Computed values

potassium protactinium selenide K5PaSe5 (C2/m) by r²SCAN+rVV10 -> principal component of the electric field gradient at the protactinium site 35.9 ×10²¹ V/m², asymmetry parameter η of the Pa EFG tensor 0.19
cubic CsPbCl3(100)/cubic SrTiO3(100) junction by r²SCAN+rVV10 -> ideal work of separation (W_sep) 1.06 J/m^2, shortest nearest-neighbor distance across the interface 2.60 Å, interfacial dipole 0.215 eV
Ba3MgGa2 intermetallic (P2_1/c) by r²SCAN -> d_NN(Ga–Ga) 2.61 Å, Mg–Ga nearest-neighbor distance 2.79 Å, Ba–Ga nearest-neighbor distance 3.31 Å
Y6AlSn intermetallic (P4/mmm) by PET-OMAD-S (machine-learned potential) -> G_H 33.64 GPa, Hill Young's modulus E_H 82.46 GPa, elastic stiffness constant C11 84.29 GPa, elastic stiffness constant C12 33.67 GPa, elastic stiffness constant C13 32.94 GPa, elastic stiffness constant C33 83.23 GPa
Sc3Pd4Al2 intermetallic (P-3m1) by r²SCAN -> principal component of the electric field gradient at the aluminum site -0.38 ×10²¹ V/m², asymmetry parameter η of the Al EFG tensor 0.00, Al quadrupolar coupling constant C_Q (absolute value) 1.36 MHz, highest Al NQR frequency 0.408 MHz
monoclinic yttrium oxide (C2/m), [100], [010] shear strain component = +1.12% by vdW-DF2 -> calculated smallest valence-to-conduction band gap at the same k-point 4.313 eV [measured: unstrained Y2O3 (Ia-3): band gap = 5.5 eV]
Immm Nb3B4(101) on R3m InSe(0001) by r²SCAN+rVV10 (remark: this method failed a lab check: work of separation) -> ideal work of separation (W_sep) 1.35 J/m^2
PdPt5 intermetallic (P4/mmm) by r²SCAN -> Im ε_inter at ħω = 0.5 eV 98, Im ε_inter at ħω = 0.75 eV 66, Im ε_inter at ħω = 1 eV 49, Im ε_inter at ħω = 1.25 eV 38, Im ε_inter at ħω = 1.5 eV 30, Im ε_inter at ħω = 2 eV 21